{"compound": "Bi₃Se₄(0001)", "space_group": "R3̄m, #166", "system": "terminated by Se over Bi", "method": "r2SCAN+rVV10", "cleavage energy [meV/Å²]": 19.1, "tensile surface stress averaged over directions [N/m]": 0.3}
{"compound": "TaS₂(0001)", "space_group": "R3̄m, #166", "system": "terminated by S over Ta", "method": "r2SCAN+rVV10", "cleavage energy [meV/Å²]": 23.5, "tensile surface stress averaged over directions [N/m]": -0.1}
{"compound": "Sr₅Bi₂Te₂S₆(0001)", "space_group": "P3̄m1, #164", "system": "terminated by Te over Bi", "method": "r2SCAN+rVV10", "cleavage energy [meV/Å²]": 18.3, "tensile surface stress averaged over directions [N/m]": 0.1}
{"compound": "MgNi2Bi4", "space_group": "Cmcm", "system": "(001) surface, ending in 2 Bi over MgNi2", "method": "r2SCAN+rVV10", "cleavage energy [meV/Å²]": 37.9, "tensile surface stress averaged over directions [N/m]": 0.5}